Al<sub>23</sub>VTe<sub>12</sub>S<sub>24</sub> (P1) was studied in DFT-r2SCAN, where its unit cell volume (60 atoms) equals 1552 Å³.
Within vdW-DF2, Ba<sub>4</sub>SiGeTe<sub>4</sub>Se<sub>4</sub> (Pm) is found to have a unit cell volume of 534.6 Å³ and a number of formula units Z of 1.
Within DFT (LDA), Cd3Hg2SeTe4 (R3m) is found to have a unit cell volume (hexagonal axes) of 943.6 Å³, a number of formula units Z of 3 and a volume per atom of 31.45 Å³.
Within PET-OMat-S (machine-learned potential), Ta<sub>4</sub>Pt<sub>4</sub>Al<sub>3</sub>In (P-43m) is found to have a unit cell volume of 228.8 Å³ and a number of formula units Z of 1.
double perovskite Ca<sub>2</sub>FeWO<sub>6</sub> (P2<sub>1</sub>/c) was studied in r2SCAN+U, where its unit cell volume (Z = 2) equals 232.6 Å³.
Within PET-OMat-S (machine-learned potential), MnPd (C2/m) (remark: not the ground state) is found to have a unit cell volume (8 atoms) of 122.3 Å³.
Mg<sub>2</sub>Ge<sub>3</sub> (Pnnm) was studied in TPSS, where its unit cell volume equals 211.5 Å³, its number of formula units Z equals 2 and its volume per atom equals 21.15 Å³.
SrPd<sub>2</sub>Bi<sub>2</sub> (P2<sub>1</sub>/m) was studied in DFT-r2SCAN, where its unit cell volume (Z = 2) equals 255.5 Å³.
Within DFT-r2SCAN, GdBiV<sub>5</sub>O<sub>14</sub>(PO<sub>4</sub>) (P1) is found to have a unit cell volume of 372.3 Å³ and a number of formula units Z of 1.
Within r2SCAN+D3(BJ), HfNbPtS<sub>6</sub> (P3m1) is found to have a unit cell volume of 181.3 Å³ and a number of formula units Z of 1.
Sr<sub>8</sub>Rh<sub>2</sub>Co<sub>3</sub> (P4mm) was studied in DFT-PBE, where its unit cell volume (13 atoms) equals 401.7 Å³.
CoTi<sub>4</sub>I<sub>3</sub> (Amm2) was studied in DFT-r2SCAN, where its unit cell volume equals 908.2 Å³ and its number of formula units Z equals 4.
Within DFT-r2SCAN, Cu2C2N2SeS (Pm) is found to have a unit cell volume (8 atoms) of 145.6 Å³ and a volume per atom of 18.20 Å³.
Within SevenNet-l3i5 (machine-learned potential), ordered Sr<sub>0.5</sub>Ca<sub>0.5</sub>O (I4<sub>1</sub>/amd) is found to have a unit cell volume (16 atoms) of 254.8 Å³.
TiCu<sub>3</sub>Al (Cmcm) was studied in DFT-r2SCAN, where its unit cell volume equals 259.6 Å³ and its number of formula units Z equals 4.
Within r2SCAN+rVV10, Mg4CdTe5 (P3m1) is found to have a unit cell volume of 673.4 Å³ and a number of atoms in the cell of 20.